MACE-MPA-0 (machine-learned potential) gives YScS2 in Cm a unit cell volume of 159.6 Å³ and a number of atoms in the cell of 8. r²SCAN+rVV10 gives Cd13Sb10 in P-1 a unit cell volume of 1287 Å³, a number of formula units Z of 2 and a volume per atom of 27.98 Å³. BEEF-vdW gives Cu<sub>2</sub>Pt in Cmcm a unit cell volume (12 atoms) of 163.8 Å³. HSE06 predicts that Cd<sub>3</sub>TiRh<sub>4</sub> in P4/mmm has a unit cell volume of 125.8 Å³ and a number of formula units Z of 1. r²SCAN+rVV10 gives AgWO<sub>2</sub>I<sub>2</sub> in I-4m2 a unit cell volume of 283.4 Å³, a number of atoms in the cell of 12 and a volume per atom of 23.62 Å³. PBEsol gives Cs<sub>2</sub>HgF<sub>4</sub> in I4/mmm a unit cell volume (Z = 2) of 309.6 Å³ and a volume per atom of 22.11 Å³. PBEsol predicts that PbCaHfZrO<sub>6</sub> in F-43m has a unit cell volume of 553.1 Å³ and a number of atoms in the cell of 40. r2SCAN gives ScAlGa in Imma a unit cell volume (Z = 4) of 209.6 Å³ and a volume per atom of 17.47 Å³. PET-OMat-S (machine-learned potential) predicts that Mg<sub>3</sub>Zn<sub>5</sub>O<sub>8</sub> in Pm has a unit cell volume of 197.4 Å³ and a number of atoms in the cell of 16. PBE gives ZrGa<sub>2</sub> in Fddd a unit cell volume of 450.2 Å³ and a number of formula units Z of 8. SCAN gives cubic perovskite MgSnO<sub>3</sub> a unit cell volume (5 atoms) of 62.96 Å³. r2SCAN predicts that Nb2V2N5 in Cm has a unit cell volume (Z = 2) of 185.6 Å³ and a volume per atom of 10.31 Å³.